Calculated properties

## tetragonal W<sub>5</sub>Si<sub>3</sub>(101) covered by hexagonal Ti<sub>2</sub>AlC(0001)
r2SCAN+rVV10 results
ideal work of separation (W<sub>sep</sub>): 4.50 J m⁻²
shortest interatomic distance across the interface: 2.47 angstrom
Φ(film) − Φ(substrate): -0.139 eV

## hexagonal ZnO(10-10) covered by hexagonal Hf(10-10)
r2SCAN+rVV10 results
remark: this method failed a lab check: work of separation
ideal work of separation (W<sub>sep</sub>): 3.95 J m⁻²